| Compound | Space group | Case | Method | Remark | Result |
|---|---|---|---|---|---|
| film of Pt (100) on CaSe (100) | - | - | r2SCAN+rVV10 | this method failed a lab check: work of separation | work of separation per unit area 1.76 J/m^2 |
| rutile HfO2 | - | Hf_i defect | r2SCAN with HSE06 band edges | further charges may be stable | number of unpaired electrons in the +4 charge state 0.00; number of unpaired electrons in the +3 charge state 1; number of unpaired electrons in the +2 charge state 0.00; number of unpaired electrons in the +1 charge state 1; number of unpaired electrons in the 0 charge state 0.00; number of unpaired electrons in the -1 charge state 1 |
| Ti2Fe2IrPtAl2 | P-4m2, #115 | - | r²SCAN | - | Ti 3d PDOS at E_F (states/eV/Ti atom) 0.21; Fe 3d PDOS at E_F (states/eV/Fe atom) 0.38; Ir 5d PDOS at E_F (states/eV/Ir atom) 0.13; Pt 5d PDOS at E_F (states/eV/Pt atom) 0.11; Al 3p PDOS at E_F (states/eV/Al atom) 0.10 |
| Li4Mn3Cr(PO4)4 | Pm, #6 | - | HSE | - | magnitude of the largest Mn magnetic moment within atomic spheres 4.25 μ_B; magnitude of the largest Cr magnetic moment within atomic spheres 3.17 μ_B |